[DFT-PBEsol] NiPtAgTa (space group I4̄m2): lowest optical phonon at the zone centre (negative if imaginary) = 112.7 cm⁻¹, resistivity from phonons at 300 K (in the basal plane) = 43.45 μΩ cm, resistivity from phonons at 300 K (along c) = 185.9 μΩ cm, electron-phonon coupling constant λ = 0.621, electrons' mean free path at 300 K = 3.174 nm
[r2SCAN+rVV10] RbWO3 (space group P63/mmc): bulk modulus = 115 GPa
[DFT-PBEsol] MoV₂Se₈ (space group Cmm2): density of states within about 0.4 eV of the Fermi level = 0.433 states/eV per atom
[derived from HSE06, and from the study of self-trapping (r2SCAN, with the carrier's self-interaction removed), with any spin-orbit correction] Ta₃YO₉ (space group Pmc2₁): calculated band gap, with any spin-orbit shift, less the depth of the self-trapped hole's level = 2.33 eV
[DFT-PBE] elemental rhodium (Rh): longitudinal speed of sound = 6.16 km/s, transverse speed of sound = 3.54 km/s, Debye temperature = 483 K; vs experimental value: longitudinal speed of sound 6.194 km/s (298 K), transverse speed of sound 3470 m/s, Debye temperature 480 K (low-temperature value)
[DFT-r2SCAN] CrCuCaS₃ (space group P2₁/m): mean Bader charge (Ca) = 1.52 e, mean Bader charge (Cu) = 0.40 e, mean Bader charge (Cr) = 1.41 e, mean Bader charge (S) = -1.11 e
[DFT-PBEsol] SnBa₆O₈ (space group Fm3̄m): mean electron mass = 0.41 m_e
[DFT-HSE06] AlScMgO₄(112̄0) surface (space group R3m), outermost layer AlScMgO4, subsurface AlScMgO4, from the bulk band edges: surface electron affinity = 0.55 eV
[DFT-HSE06] MgS₂ (space group Pnnm): calculated band gap = 3.10 eV
[r2SCAN with HSE06 band edges] lithium orthoantimonate (Li₃SbO₄) (space group P2/c), nitrogen-on-oxygen substitution, Wyckoff site 4g, x = 0.28, y = 0.4, z = 0.51: unpaired electrons (charge +1) = 2, unpaired electrons (charge 0) = 1, unpaired electrons (charge -1) = 0.00
[r2SCAN+rVV10] BiMgSrF (space group P4/nmm): distance to the next valence band = 0.00 eV
[DFT-r2SCAN] Cu₂BiLaO₂Te₂ (space group P4mm): states at Fermi level with spin-orbit coupling = 0.008 per eV per atom
[r2SCAN+rVV10] Rh₂SrBaSi₂ (space group P4mm): mean Bader basin volume (Ba) = 35.4 Å³, mean Bader basin volume (Sr) = 29.9 Å³, mean Bader basin volume (Rh) = 20.1 Å³, mean Bader basin volume (Si) = 25.3 Å³
[DFT-r2SCAN] CoCrP (space group Pnma): mean spins with what they induce (Cr) = 2.82 μB, mean spins with what they induce (Co) = 0.38 μB
[r2SCAN+rVV10] MgSnAsP (space group I212121): density = 3.97 g/cm³, energy above competing phases = 3 meV/atom, cohesive energy = 3.37 eV/atom
[optPBE-vdW] RuNaO₃ (space group P2₁/m): density of states within about 0.2 eV of the Fermi level = 0.530 states/eV per atom, spin polarisation near the Fermi level = 69.38 %, largest spin moment on one atom = 0.597 μB
[DFT-r2SCAN] Ca3Ag4Al2 (space group C2/m): resistivity times mean free path along worst axis = 29.0 ×10⁻¹⁶ Ω m²
[DFT-r2SCAN] Sm3Ru2Ge4 (space group C2/m): root mean square Fermi speed = 0.38 ×10⁶ m/s, coupling weighted logarithmic mean phonon energy = 13 meV, coupling weighted root mean square phonon energy = 16 meV, lambda times mean square phonon energy = 110 meV², phonon energy below which half of lambda lies = 13 meV, highest phonon energy = 34 meV
[r2SCAN+U] MoY₃Na₄O₈ (space group R3̄m): electron mass (in the ab plane) = 1.1 m_e, electron mass (along c) = 2.1 m_e
[DFT-r2SCAN] IrW₅C₄ (space group P6̄m2): calculated band gap = 0.00 eV
[DFT-r2SCAN] VSr₃AsO₈ (space group R3m) (remark: doubtful: the cell and its end members may not have kept one structure): energy of mixing from Sr3V2O8 and Sr3As2O8 in the R-3m structure = -0.174 meV/atom
[r2SCAN with independent particles and HSE06's gap] Ag₂KAsO₄ (space group I4̄2m), gap: HSE06, wavelength: 589, thickness: 500: spread of the onset of absorption between polarisations = 0.37 eV, absorption coefficient at 589 nm = 0.00 per μm, limiting solar efficiency of a film 500 nm thick = 3.5 %, electronic permittivity by independent particles = 3.51
[r2SCAN+rVV10] K2Np2PuSe6 (space group C2/m): field gradient Vzz (K) = -1.17 ×10²¹ V/m², field gradient's asymmetry (K) = 0.01, quadrupole coupling size (K) = 1.71 MHz, highest NQR line (K) = 0.855 MHz
[DFT-r2SCAN] B3 beryllium monosulfide: density = 2.36 g/cm³, energy above competing phases = -1222 meV/atom, cohesive energy = 4.60 eV/atom; vs experimental value: density 2.36 g/cm³ (ZnS type), cohesive energy 4.27 eV per atom (heats of formation)